DFT results

Crystal; Symmetry; Method; Remark; Result
Ni; Fm3̄m; revTPSS; -; cell volume (4 atoms) 41.42 Å³
NaNi₄O₅; R3̄m; r2SCAN; -; "cell volume (hexagonal axes, 30 atoms) 280.5 Å³; volume per atom 9.350 Å³"
NiBeSi; Pnma; PBEsol; -; "cell volume (Z = 4) 122.3 Å³; volume per atom 10.19 Å³"
Sc₂GaTe; Cmcm; r2SCAN; -; "cell volume 362.4 Å³; number of atoms in the cell 16"
Cd₂ZnSeTe₂; P3m1; PBEsol; -; "cell volume 179.8 Å³; number of atoms in the cell 6"
fluorite-type CoSi2; Fm-3m; r2SCAN; -; "cell volume (12 atoms) 150.0 Å³; volume per atom 12.50 Å³"
KNaTl₂Cl₈; I4̄; PBEsol; -; "cell volume 674.7 Å³; number of formula units Z 2"
FeCoPtNi₅; P4/mmm; PBE; -; cell volume (8 atoms) 93.40 Å³
CoPd₄Ni₂Cu; P4mm; HSE06; doubtful: it relaxed to a cell whose proportions differ from the given one's by over 8%; cell volume (Z = 1) 109.3 Å³
Sc3Ir2In3; P-62m; r2SCAN; -; cell volume (8 atoms) 157.9 Å³
TiSSe; P3̄m1; GFN1-xTB (tight binding); doubtful: it relaxed to a cell whose proportions differ from the given one's by over 8%; cell volume (12 atoms) 216.2 Å³
Tl₂Al₂Se₃S; Pm; MACE-MPA-0 (machine-learned potential); -; "cell volume 260.1 Å³; number of formula units Z 1"
SrEu(HF2)2F2; P4mm; r2SCAN; -; cell volume (10 atoms) 137.4 Å³
Mn₃CoAs₃; Pnma; r2SCAN; -; "cell volume 446.0 Å³; number of atoms in the cell 28"
Rb₄CuCdSnAs; Pmma; r2SCAN; -; "cell volume 590.2 Å³; number of formula units Z 2"
In2B; P6/mmm; r2SCAN; -; "cell volume (6 atoms) 115.7 Å³; volume per atom 19.29 Å³"
NiNbO₄; P2/c; r2SCAN+rVV10; -; "cell volume 122.1 Å³; number of atoms in the cell 12"
Cu₂Se; P3̄m1; WC; -; cell volume (Z = 1) 45.89 Å³
MAX-phase V₂GeC; -; r2SCAN; -; cell volume (8 atoms) 93.84 Å³
Zr₂CSi; Pmmn; PET-OMat-S (machine-learned potential); -; cell volume (8 atoms) 130.0 Å³
rutile GeO2; P42/mnm; PBE; -; cell volume (Z = 2) 57.75 Å³
Hf₃TiS₈; P3̄m1; r2SCAN+rVV10; -; "cell volume 259.6 Å³; number of formula units Z 1"
ScPuO₅; C2/c; r2SCAN; -; cell volume (28 atoms) 389.8 Å³
Ag3TeS3Cl; R3m; PBE+D3(BJ); -; cell volume (hexagonal axes, Z = 3) 583.5 Å³
BaPd₂Zn₂; Fddd; r2SCAN; -; cell volume (Z = 8) 897.6 Å³
TaNO; C2/m; MACE-MPA-0 (machine-learned potential); -; "cell volume 332.8 Å³; number of atoms in the cell 24"
InPb₂Bi; P4/mmm; r2SCAN+rVV10; -; "cell volume 119.9 Å³; number of atoms in the cell 4"
U2CoPtGe; Pmc21; PET-OMat-S (machine-learned potential); -; "cell volume 182.3 Å³; number of atoms in the cell 10"
Mg2NCl; R-3m; r2SCAN; -; cell volume (hexagonal axes, Z = 3) 167.4 Å³
Sc₄AlInN₆; Pm; PBEsol; -; cell volume (Z = 1) 131.4 Å³
MgCdRh8Zn4Ge2; I4/mmm; HISS; -; "cell volume 438.0 Å³; number of formula units Z 2; volume per atom 13.69 Å³"
Bi₂SiO₅; Cmc2₁; optB88-vdW; -; cell volume (32 atoms) 462.3 Å³